Computed values

intermetallic SrIn2 in #194 / r²SCAN+rVV10 / magnetic moment: 0.00 μB/formula unit
intermetallic CoCu2Ni in #65 / revPBE (remark: another spin order may be lower) / magnetic moment: 2.10 μB/formula unit
BaCaGd2O5 in Cmcm / DFT (PBE) / magnetic moment: 0.00 μB/formula unit
La2ScFeO6 (lanthanum scandium iron oxide) in #123 / DFT (PBEsol) (remark: another spin order may be lower) / magnetic moment: 2.30 μB/formula unit
MnAlF5 in Immm / WC (remark: other calculations of this phase find no net moment) / magnetic moment: 5.00 μB/formula unit
Sr3RuFe2S9 (strontium ruthenium iron sulfide) in #164 / DFT (PBEsol) (remark: another spin order may be lower) / magnetic moment: 5.14 μB/formula unit
Na4BaAs2 in R-3m / r²SCAN+rVV10 / magnetic moment: 0.00 μB/formula unit
intermetallic TaVCo4 in #216 / DFT (PBEsol) (remark: doubtful) / magnetic moment: 0.70 μB/formula unit
La2SiO4 in #6 / r2SCAN meta-GGA / magnetic moment: 0.00 μB/formula unit
TiY2LaLiO7 in #4 / r2SCAN meta-GGA / magnetic moment: 0.00 μB/formula unit
intermetallic CaHfIr2 in #123 / r2SCAN meta-GGA / magnetic moment: 0.00 μB/formula unit
intermetallic Ca5Ag3 in #140 / r2SCAN meta-GGA / magnetic moment: 0.00 μB/formula unit
RbBeAuS2 in Cccm / r2SCAN meta-GGA / magnetic moment: 0.00 μB/formula unit
Li2Sb (lithium antimonide) in #216 / r2SCAN meta-GGA / magnetic moment: 0.00 μB/formula unit
Cu4Li2GeSi in #123 / r2SCAN meta-GGA / magnetic moment: 0.00 μB/formula unit
intermetallic Co8Pt in #162 / r2SCAN meta-GGA / magnetic moment: 15.40 μB/formula unit
GaGe2Br4F3 in #187 / rev-vdW-DF2 / magnetic moment: 0.00 μB/formula unit
intermetallic RbK2Au7 in #65 / r2SCAN meta-GGA / magnetic moment: 0.00 μB/formula unit
RbVRe2O8 in P-3m1 / r2SCAN meta-GGA (remark: another spin order may be lower) / magnetic moment: 3.79 μB/formula unit
Lu2CaH4O2 in #44 / r2SCAN meta-GGA / magnetic moment: 0.00 μB/formula unit
FeCoP in P4/nmm / r2SCAN meta-GGA / magnetic moment: 0.00 μB/formula unit
Zn2AlTaN4 (zinc aluminum tantalum nitride) in #6 / HSE06 hybrid DFT / magnetic moment: 0.00 μB/formula unit
Li2Ba3CuAs3 (lithium barium copper arsenide) in #187 / r²SCAN+rVV10 / magnetic moment: 0.00 μB/formula unit
CsClF2 in #123 / r²SCAN+rVV10 / magnetic moment: 0.00 μB/formula unit